Crystal	Space group	Theory	Result	expt.
orthorhombic Y5AlBi2	Pbam, no. 55	r2SCAN+rVV10	energy above the convex hull 48 meV per atom; cohesive energy of the solid 4.50 eV atom⁻¹; DOS at the Fermi level 0.54 per eV per atom; γ_band 10.16 mJ/(mol K²); ρ 6.42 g/cc; formation enthalpy with spin-orbit coupling -0.663 eV atom⁻¹	-
YZrRu2	Fm-3m	r2SCAN	energy above the convex hull 40 meV per atom; cohesive energy of the solid 6.11 eV atom⁻¹; DOS at the Fermi level 0.40 per eV per atom; γ_band 3.80 mJ/(mol K²); ρ 8.67 g/cc	-
Hf2V3Al	R-3m	r2SCAN	energy above the convex hull 48 meV per atom; cohesive energy of the solid 5.19 eV atom⁻¹; DOS at the Fermi level 1.00 per eV per atom; γ_band 14.16 mJ/(mol K²); ρ 8.74 g/cc; formation enthalpy with spin-orbit coupling -0.140 eV atom⁻¹	-
rhombohedral Ta3V3Pt2	R32, no. 155	r2SCAN	energy above the convex hull 6 meV per atom; cohesive energy of the solid 6.63 eV atom⁻¹; DOS at the Fermi level 0.77 per eV per atom; γ_band 14.48 mJ/(mol K²); ρ 14.45 g/cc; formation enthalpy with spin-orbit coupling -0.485 eV atom⁻¹	-
orthorhombic Sr2Rh4Sn3	Cmce, no. 64	r2SCAN	energy above the convex hull 38 meV per atom; cohesive energy of the solid 4.50 eV atom⁻¹; DOS at the Fermi level 0.41 per eV per atom; γ_band 8.73 mJ/(mol K²); ρ 8.41 g/cc; formation enthalpy with spin-orbit coupling -0.597 eV atom⁻¹	-
Ru2P	Pnma	r2SCAN	energy above the convex hull 21 meV per atom; cohesive energy of the solid 5.77 eV atom⁻¹; DOS at the Fermi level 0.67 per eV per atom; γ_band 4.77 mJ/(mol K²); ρ 9.82 g/cc	density = 9.855 g/cm³ (x-ray)
MoRu5	Cm	r2SCAN	energy above the convex hull 29 meV per atom; cohesive energy of the solid 6.20 eV atom⁻¹; DOS at the Fermi level 0.81 per eV per atom; γ_band 11.52 mJ/(mol K²); ρ 12.04 g/cc	-
trigonal TlMo6O17	P-3m1, no. 164	r2SCAN+U	energy above the convex hull 13 meV per atom; DOS at the Fermi level 0.04 per eV per atom; γ_band 2.2 mJ/(mol K²); ρ 4.65 g/cc; formation enthalpy with spin-orbit coupling -1.877 eV atom⁻¹	-
6H-Ba3FeIr2O9	-	r2SCAN	energy above the convex hull 0.0 meV per atom; cohesive energy of the solid 5.37 eV atom⁻¹; DOS at the Fermi level 0.24 per eV per atom; γ_band 8.5 mJ/(mol K²); ρ 8.14 g/cc; formation enthalpy with spin-orbit coupling -2.014 eV atom⁻¹	-
orthorhombic Ag4Au8Sb	Pmm2, no. 25	r2SCAN	energy above the convex hull 71 meV per atom; cohesive energy of the solid 3.18 eV atom⁻¹; DOS at the Fermi level 0.28 per eV per atom; γ_band 8.5 mJ/(mol K²); ρ 14.43 g/cc; formation enthalpy with spin-orbit coupling 0.010 eV atom⁻¹	-
tetragonal Zr3Ru	P4/mmm, no. 123	r2SCAN	energy above the convex hull 43 meV per atom; cohesive energy of the solid 6.16 eV atom⁻¹; DOS at the Fermi level 0.87 per eV per atom; γ_band 8.16 mJ/(mol K²); ρ 7.73 g/cc	-
orthorhombic TiMo3B4	Amm2, no. 38	r2SCAN	energy above the convex hull 5 meV per atom; cohesive energy of the solid 6.48 eV atom⁻¹; DOS at the Fermi level 0.45 per eV per atom; γ_band 8.56 mJ/(mol K²); ρ 7.67 g/cc	-